Al2TiI6Br2 (C2/m) by HSE -> calculated minimum direct band gap 2.99 eV, calculated fundamental gap including spin–orbit effects 2.98 eV
monoclinic indium germanate by HSE -> calculated minimum direct band gap 3.89 eV, theoretical density 5.67 g cm⁻³, energy relative to competing phases -27 meV per atom; vs experiment: band gap 4.43 eV
C4H18Cl2CuN10O2 (P-1) by HSE -> calculated minimum direct band gap 4.39 eV
ordered Rb0.375K0.625Cl (R-3m) by r²SCAN+rVV10 -> calculated minimum direct band gap 5.67 eV
Np(SO4)2 (C2/m) by HSE -> calculated minimum direct band gap 3.35 eV
GaPaCl5 (C2/c) by HSE -> calculated minimum direct band gap 3.29 eV
CaV2O4 (P1) by HSE -> calculated minimum direct band gap 2.17 eV; vs experiment: CaV2O4 (calcium ferrite type, Pnma): optical gap 0.07 eV (polycrystal, onset of interband conductivity, optical conductivity)
MnTi2S6 (P-3m1) by HSE -> calculated minimum direct band gap 1.11 eV